Computed values

r2SCAN gives Sr3Ga3TaSi2O14 (P321, #150) a r2SCAN high-frequency relative permittivity of 3.23.

r2SCAN gives N2S3O (Cc, #9) a r2SCAN high-frequency relative permittivity of 3.43.

r2SCAN gives SbBO4 (I41/amd, #141) a r2SCAN high-frequency relative permittivity of 4.15.

r2SCAN predicts that CdAlSbSe (R3m, #160) has a r2SCAN high-frequency relative permittivity of 8.15.

r2SCAN gives ZnGa2GeP4 (I-4, #82) a r2SCAN high-frequency relative permittivity of 9.99.

r2SCAN predicts that Ta2SiO6 (P42/mnm, #136) has a r2SCAN high-frequency relative permittivity of 7.04.

r2SCAN predicts that Cs2K2OI2 (I4/mmm, #139) has a r2SCAN high-frequency relative permittivity of 2.87.

r2SCAN gives BaCaGa4O8 (Imm2, #44) a r2SCAN high-frequency relative permittivity of 3.33.

r2SCAN gives Ca3VN3 (Cmcm, #63) a r2SCAN high-frequency relative permittivity of 7.39.

r2SCAN predicts that Mg5ZnN4 (Pmmn, #59) has a r2SCAN high-frequency relative permittivity of 5.29.

r2SCAN predicts that Ca2BN2H (P21/m) has a r2SCAN high-frequency relative permittivity of 4.22.

r2SCAN gives Be2Al2O5 (Cm, #8) a r2SCAN high-frequency relative permittivity of 2.72.

r2SCAN gives 2H-BaNiO3 (P63/mmc, #194) a r2SCAN high-frequency relative permittivity of 5.56.

r2SCAN predicts that CaGeSe2 (P21/c, #14) has a r2SCAN high-frequency relative permittivity of 9.30.

r2SCAN predicts that Sb2OF8 (P2/c, #13) has a r2SCAN high-frequency relative permittivity of 2.34.

r2SCAN gives Sc2S3 (Cmc21, #36) a r2SCAN high-frequency relative permittivity of 7.21.